{"formula": "Zr5Ru4Cu", "sg": "P4/mmm", "case": "99Ru Mössbauer spectrum", "xc": "r²SCAN", "mean isomer shift δ with respect to metallic ruthenium [mm/s]": -0.02}